Calculated properties

formula, symmetry, system, method, refractive index at 589 nm with excitons, experimental value
Mg2SiO4 (magnesium orthosilicate), "Cmc2_1, #36", -, HSE06+BSE, 1.799, "Mg2SiO4 (forsterite): refractive index 1.67 (at 589 nm, single value for birefringent crystal)"
Ca2SnO4 (calcium orthostannate), "Pbam, #55", -, HSE06+BSE, 2.028, -
Rn, "Im-3m, #229", at p = 1.5 GPa, HSE06+BSE, 1.909, -
Lu2O3 (lutetium oxide), "R-3, #148", -, HSE06+BSE, 2.041, Lu2O3 (Ia-3): refractive index 1.9349 (at 589 nm)